Computed values

According to r²SCAN, TaMn4Ru [F-43m] has a real permittivity ε′ at 633 nm of 6.8 and an imaginary part of the dielectric constant at a wavelength of 633 nm of 35.
At the r²SCAN+rVV10 level, In5Br3Cl2 [C2/m] shows a volume of 29 Å3/atom.